Calculated properties

compound; space group; case; theory; remark; result; expt.
K2CaHg; No. 57; -; r2SCAN+rVV10; -; "minimum plasma frequency over polarization directions 2.58 eV; solar absorptivity of a planar surface 29 %; −ε′/ε″ (555 nm) 1.64; reflectance R at λ = 555 nm 69 %; visible light transmission (VLT) at 10 nm film thickness 69 %; absolute reflectance anisotropy between polarizations at 555 nm 15 points"; -
beta-LiAl; Fd-3m; at 15 GPa; LDA; -; volume 12.6 A^3/atom; -
Hg3S2Cl2; No. 12; -; HSE06; -; calculated band gap 3.07 eV; Hg3S2Cl2 (β): band gap = 2.56 eV
Nb2C; No. 164; -; phonons alone in PBEsol, at 300 K; -; electron mean free path λ (300 K) 7.3 nm; -
MoTc2Si; No. 225; -; r2SCAN; -; formation enthalpy -0.31 eV per atom; -
purple gold (AuAl2); -; +1.6% biaxial strain in the (110) plane; PBEsol; -; "D(E) averaged from about 0.2 eV below to about 0.2 eV above EF 0.307 states/eV per atom; Fermi-surface average of vF 10.61 10⁵ m/s; Drude plasma energy ħω_p averaged over directions 7.555 eV; ρ0λ averaged over transport directions 10.12 10⁻¹⁶ Ω m²; energy relative to the unstrained structure 4.337 meV atom⁻¹; avg. in-plane stress (+ = tension) 2.511 GPa"; -
B2NP; No. 156; -; PET-OMAD-S (machine-learned potential); without LO-TO splitting; highest phonon wavenumber at q = 0 (without LO–TO splitting) 964 cm-1; -
AlGaSe2Te; No. 160; -; PBEsol; doubtful: it includes the strain energy of another functional's geometry; formation enthalpy -0.49 eV per atom; -
Pu7Mg5B6; No. 157; -; PBE; -; volume 17.7 A^3/atom; -
LuCdGe; P63mc; -; WC; -; calculated band gap 0.00 eV; -
Ru3Mo; No. 123; on the lattice of W3Mo; PBEsol; -; "largest atomic spin magnetic moment 0.000 Bohr magnetons; Drude plasma energy ħω_p averaged over directions 5.461 eV; Drude ħω_p (ab-plane component) 5.147 eV; intraband plasma energy for polarisation parallel to the c axis 6.041 eV; ρ0λ averaged over transport directions 5.949 10⁻¹⁶ Ω m²; product of resistivity and electron mean free path in the ab plane 7.036 10⁻¹⁶ Ω m²"; -
NbWMo2; No. 225; -; PBEsol; -; "lowest zone-center optical phonon frequency (negative if imaginary) 187.9 cm-1; electron mean free path λ (300 K) 16.13 nm"; -